Computed values

## CO2 (P4_2/mnm)
HSE06+D3 results
remark: doubtful: two programs disagree under rVV10
cell volume V: 90.62 Å³
number of formula units Z: 2

## Lu6TeO12 (R-3)
PET-OMat-S (machine-learned potential) results
cell volume V (hexagonal axes, 57 atoms): 735.5 Å³
volume per atom: 12.90 Å³

## CdPbH4 (P4/mmm)
PET-MAD-S 1.6 (machine-learned potential) results
cell volume V: 73.87 Å³
number of atoms in the cell: 6
volume per atom: 12.31 Å³

## AcSI (P4/nmm)
DFT-r2SCAN results
cell volume V (6 atoms): 203.3 Å³

## wurtzite InP (P63mc)
PET-OMAD-S (machine-learned potential) results
cell volume V (Z = 2): 101.7 Å³

## Co13Mn8As8 (I-4m2)
DFT-r2SCAN results
cell volume V: 719.2 Å³
number of formula units Z: 2

## ZnMg2As2 (Ibam)
DFT-r2SCAN results
cell volume V (Z = 4): 393.7 Å³
volume per atom: 19.68 Å³

## InAu6O8 (Fm-3m)
DFT-PBEsol results
cell volume V (60 atoms): 978.9 Å³

## TiNb2 (Cmmm)
r2SCAN+SOC results
cell volume V: 211.9 Å³
number of atoms in the cell: 12

## Ga2Pt5Sc (I4/mmm)
DFT-r2SCAN results
cell volume V: 244.4 Å³
number of formula units Z: 2
volume per atom: 15.27 Å³

## NbGaF6 (R-3)
DFT-r2SCAN results
cell volume V (hexagonal axes, Z = 3): 543.5 Å³

## W9V2Nb (Immm)
DFT-HSE06 results
cell volume V: 371.6 Å³
number of atoms in the cell: 24
volume per atom: 15.48 Å³

## hexagonal Co3N
SevenNet-l3i5 (machine-learned potential) results
cell volume V (8 atoms): 79.08 Å³

## AlIn3N3As (Pmmm)
PET-MAD-S 1.6 (machine-learned potential) results
cell volume V (Z = 1): 114.8 Å³
volume per atom: 14.34 Å³

## CrSi11O25 (C2)
DFT-r2SCAN results
cell volume V: 2242 Å³
number of formula units Z: 4

## AlCuAg2 (I-4m2)
DFT-PBEsol results
cell volume V: 118.9 Å³
number of formula units Z: 2
volume per atom: 14.86 Å³

## CoFrF4 (P-1)
r2SCAN+U results
cell volume V (Z = 2): 223.1 Å³

## Gd2O3 (P6_3/mmc)
BEEF-vdW results
cell volume V: 165.6 Å³
number of formula units Z: 2
volume per atom: 16.56 Å³

## C5H5ClIN (P2_1/m)
HSE06+D3 results
cell volume V (Z = 2): 376.8 Å³

## ZnCdMgP2 (P3m1)
r2SCAN+rVV10 results
cell volume V: 98.25 Å³
number of atoms in the cell: 5

## Cu3VSe3Te (R3m)
LDA+U results
cell volume V (hexagonal axes, 24 atoms): 519.2 Å³

## KFeO3 (R-3)
DFT-PBEsol results
cell volume V (hexagonal axes): 388.7 Å³
number of atoms in the cell: 30

## CuCa (Pnma)
DFT-r2SCAN results
cell volume V: 188.6 Å³
number of atoms in the cell: 8

## Mn2LiF7 (C2/c)
r2SCAN+U results
cell volume V: 457.2 Å³
number of formula units Z: 4
volume per atom: 11.43 Å³